{"compound": "Ba2Ca2BiPO", "space_group": "I4mm", "method": "r2SCAN+rVV10 and r2SCAN", "average electronic dielectric constant": 8.16}